Computed values

KInS2 in I-42d, element: K by PBEsol, harmonic => wavenumber of the softest Γ-point optical mode from DFT-PBEsol (negative when imaginary) 58 1/cm, ω$_{max}$(Γ) (PBEsol, no NAC) 336 1/cm, PBEsol frequency of the softest cell-doubling mode (negative values denote imaginary modes) -48 1/cm, most negative phonon frequency (PBEsol, 0 if no imaginary modes) -48 1/cm, upper edge of the PBEsol phonon spectrum 361 1/cm